Simulation summary

crystal	space group	system	functional	result	experimental value
AlCr(BO3)2	R-3	u: 5.7, double counting: following, kelvin: 600	PBEsol+DMFT at 600 K with U = 5.7 eV, paramagnetic	gap in the paramagnetic DMFT spectral function 3.0 eV; largest long-lived local moment along one axis in paramagnetic DMFT 3.0 μB; largest unscreened (instantaneous) local moment along one axis within DMFT 3.11 μB	-
TcCoCa2O5	Pnma	double counting: following, kelvin: 600	PBEsol+DMFT at 600 K, paramagnetic	gap in the paramagnetic DMFT spectral function 1.4 eV; largest long-lived local moment along one axis in paramagnetic DMFT 2.8 μB; largest unscreened (instantaneous) local moment along one axis within DMFT 2.86 μB	-
AgCo8S8	Fm-3m	double counting: fixed, kelvin: 600	PBEsol+DMFT at 600 K with a fixed double counting, paramagnetic	gap in the paramagnetic DMFT spectral function 0.0 eV; DMFT mass renormalization 1.5; linear specific-heat coefficient γ (DMFT, per f.u.) 50.7 mJ/(mol K²); largest long-lived local moment along one axis in paramagnetic DMFT 0.2 μB; largest unscreened (instantaneous) local moment along one axis within DMFT 1.51 μB	-
Ni4MnTh	F-43m	double counting: fixed, kelvin: 600	PBEsol+DMFT at 600 K with a fixed double counting, paramagnetic	gap in the paramagnetic DMFT spectral function 0.0 eV; largest long-lived local moment along one axis in paramagnetic DMFT 3.8 μB; largest unscreened (instantaneous) local moment along one axis within DMFT 3.88 μB	-
cubic TiLaO3	Pm-3m	double counting: following, kelvin: 600	PBEsol+DMFT at 600 K, paramagnetic	gap in the paramagnetic DMFT spectral function 0.0 eV; DMFT mass renormalization 1.4; linear specific-heat coefficient γ (DMFT, per f.u.) 7.5 mJ/(mol K²); largest long-lived local moment along one axis in paramagnetic DMFT 0.2 μB; largest unscreened (instantaneous) local moment along one axis within DMFT 1.31 μB	TiLaO3 (phase not stated): band gap 0.2 eV (Mott insulating phase, approximate)
VBa2O4	I4/mmm	double counting: following, kelvin: 600	PBEsol+DMFT at 600 K, paramagnetic	gap in the paramagnetic DMFT spectral function 0.0 eV; largest long-lived local moment along one axis in paramagnetic DMFT 1.0 μB; largest unscreened (instantaneous) local moment along one axis within DMFT 1.56 μB	-
Ru4Co3NaO12	Im-3	double counting: fixed, kelvin: 600	PBEsol+DMFT at 600 K with a fixed double counting, paramagnetic	gap in the paramagnetic DMFT spectral function 0.0 eV; largest long-lived local moment along one axis in paramagnetic DMFT 2.3 μB; largest unscreened (instantaneous) local moment along one axis within DMFT 2.43 μB	-
ZnNi2Co2	I4/mmm	u: 6.0, double counting: fixed, kelvin: 600	PBEsol+DMFT at 600 K with U = 6 eV and a fixed double counting, paramagnetic	gap in the paramagnetic DMFT spectral function 0.0 eV; DMFT mass renormalization 2.1; linear specific-heat coefficient γ (DMFT, per f.u.) 61.1 mJ/(mol K²); largest long-lived local moment along one axis in paramagnetic DMFT 0.9 μB; largest unscreened (instantaneous) local moment along one axis within DMFT 1.66 μB	-
HgTi2OTe2	P4/mmm	double counting: fixed, kelvin: 600	PBEsol+DMFT at 600 K with a fixed double counting, paramagnetic	gap in the paramagnetic DMFT spectral function 0.0 eV; DMFT mass renormalization 1.5; linear specific-heat coefficient γ (DMFT, per f.u.) 12.7 mJ/(mol K²); largest long-lived local moment along one axis in paramagnetic DMFT 0.3 μB; largest unscreened (instantaneous) local moment along one axis within DMFT 1.53 μB	-
Mn4ZrAs2	P42/mnm	double counting: fixed, kelvin: 600	PBEsol+DMFT at 600 K with a fixed double counting, paramagnetic	gap in the paramagnetic DMFT spectral function 0.0 eV; largest long-lived local moment along one axis in paramagnetic DMFT 2.2 μB; largest unscreened (instantaneous) local moment along one axis within DMFT 2.86 μB	-
Ir5CoSc2B2	P4/mbm	double counting: fixed, kelvin: 600	PBEsol+DMFT at 600 K with a fixed double counting, paramagnetic	gap in the paramagnetic DMFT spectral function 0.0 eV; DMFT mass renormalization 2.7; linear specific-heat coefficient γ (DMFT, per f.u.) 45.4 mJ/(mol K²); largest long-lived local moment along one axis in paramagnetic DMFT 1.7 μB; largest unscreened (instantaneous) local moment along one axis within DMFT 1.95 μB	-
AlMn3C	Pm-3m	double counting: fixed, kelvin: 600	PBEsol+DMFT at 600 K with a fixed double counting, paramagnetic	gap in the paramagnetic DMFT spectral function 0.0 eV; largest long-lived local moment along one axis in paramagnetic DMFT 2.1 μB; largest unscreened (instantaneous) local moment along one axis within DMFT 2.76 μB	-
hausmannite (Mn3O4)	-	double counting: following, kelvin: 600	PBEsol+DMFT at 600 K, paramagnetic	gap in the paramagnetic DMFT spectral function 2.2 eV; largest long-lived local moment along one axis in paramagnetic DMFT 4.8 μB; largest unscreened (instantaneous) local moment along one axis within DMFT 4.82 μB	-
Cu2MgCo3O8	R-3m	double counting: following, kelvin: 1200	PBEsol+DMFT at 1200 K, paramagnetic	gap in the paramagnetic DMFT spectral function 0.0 eV; DMFT mass renormalization 1.6; linear specific-heat coefficient γ (DMFT, per f.u.) 57.3 mJ/(mol K²); largest long-lived local moment along one axis in paramagnetic DMFT 0.9 μB; largest unscreened (instantaneous) local moment along one axis within DMFT 1.23 μB	-
NiCoSb2	P-3m1	double counting: fixed, kelvin: 600	PBEsol+DMFT at 600 K with a fixed double counting, paramagnetic	gap in the paramagnetic DMFT spectral function 0.0 eV; DMFT mass renormalization 1.3; linear specific-heat coefficient γ (DMFT, per f.u.) 6.7 mJ/(mol K²); largest long-lived local moment along one axis in paramagnetic DMFT 0.1 μB; largest unscreened (instantaneous) local moment along one axis within DMFT 1.34 μB	-
CoNaSeCl	P4/nmm	u: 8.1, double counting: following, kelvin: 600	PBEsol+DMFT at 600 K with U = 8.1 eV, paramagnetic	gap in the paramagnetic DMFT spectral function 0.0 eV; DMFT mass renormalization 1.9; linear specific-heat coefficient γ (DMFT, per f.u.) 16.7 mJ/(mol K²); largest long-lived local moment along one axis in paramagnetic DMFT 0.6 μB; largest unscreened (instantaneous) local moment along one axis within DMFT 1.68 μB	-
CoWB	Pnma	double counting: fixed, kelvin: 600	PBEsol+DMFT at 600 K with a fixed double counting, paramagnetic	gap in the paramagnetic DMFT spectral function 0.0 eV; DMFT mass renormalization 1.2; linear specific-heat coefficient γ (DMFT, per f.u.) 1.8 mJ/(mol K²); largest long-lived local moment along one axis in paramagnetic DMFT 0.1 μB; largest unscreened (instantaneous) local moment along one axis within DMFT 1.44 μB	-
Cr2LiO4	P21/c	double counting: following, kelvin: 600	PBEsol+DMFT at 600 K, paramagnetic	gap in the paramagnetic DMFT spectral function 0.0 eV; DMFT mass renormalization 5.3; linear specific-heat coefficient γ (DMFT, per f.u.) 109.6 mJ/(mol K²); largest long-lived local moment along one axis in paramagnetic DMFT 2.4 μB; largest unscreened (instantaneous) local moment along one axis within DMFT 2.70 μB	-
Ni3MnN	Pm-3m	double counting: fixed, kelvin: 600	PBEsol+DMFT at 600 K with a fixed double counting, paramagnetic	gap in the paramagnetic DMFT spectral function 0.0 eV; largest long-lived local moment along one axis in paramagnetic DMFT 4.0 μB; largest unscreened (instantaneous) local moment along one axis within DMFT 4.12 μB	-
beta-TiCl3	P63/mcm	double counting: following, kelvin: 600	PBEsol+DMFT at 600 K, paramagnetic	gap in the paramagnetic DMFT spectral function 0.0 eV; DMFT mass renormalization 1.4; linear specific-heat coefficient γ (DMFT, per f.u.) 13.2 mJ/(mol K²); largest long-lived local moment along one axis in paramagnetic DMFT 0.4 μB; largest unscreened (instantaneous) local moment along one axis within DMFT 1.37 μB	-
Co3YH2	R-3m	-	PBEsol+DMFT at 600 K with a fixed double counting, paramagnetic	gap in the paramagnetic DMFT spectral function 0.0 eV; DMFT mass renormalization 1.9; linear specific-heat coefficient γ (DMFT, per f.u.) 33.0 mJ/(mol K²); largest unscreened (instantaneous) local moment along one axis within DMFT 1.56 μB; largest long-lived local moment along one axis in paramagnetic DMFT 0.6 μB	-
Fe3Ni3O8	R-3m	double counting: fixed, kelvin: 1200	PBEsol+DMFT at 1200 K with a fixed double counting, paramagnetic	gap in the paramagnetic DMFT spectral function 0.0 eV; largest long-lived local moment along one axis in paramagnetic DMFT 3.9 μB; largest unscreened (instantaneous) local moment along one axis within DMFT 3.98 μB	-
NiMn2O4	Imma	double counting: following, kelvin: 600	PBEsol+DMFT at 600 K, paramagnetic	gap in the paramagnetic DMFT spectral function 2.5 eV; largest long-lived local moment along one axis in paramagnetic DMFT 4.8 μB; largest unscreened (instantaneous) local moment along one axis within DMFT 4.81 μB	-
Mn5PtSn2	P4/mmm	double counting: fixed, kelvin: 600	PBEsol+DMFT at 600 K with a fixed double counting, paramagnetic	gap in the paramagnetic DMFT spectral function 0.0 eV; largest long-lived local moment along one axis in paramagnetic DMFT 3.6 μB; largest unscreened (instantaneous) local moment along one axis within DMFT 3.70 μB	-